With DFT-PBE, we obtain for rock-salt europium telluride (Fm-3m, No. 225) a unit cell volume (Z = 4) of 279.5 Å³.
Calculations on tetragonal KAlF4 (potassium tetrafluoroaluminate) (I4_1/a, No. 88) with DFT-PBE yield a unit cell volume (Z = 4) of 396.7 Å³.
Calculations on monoclinic FePt4 (C2, No. 5) with DFT-r2SCAN yield a unit cell volume (Z = 4) of 298.0 Å³.
Calculations on triclinic AgSiF6 (P-1, No. 2) with DFT-PBEsol yield a unit cell volume of 98.86 Å³ and a number of atoms in the cell of 8.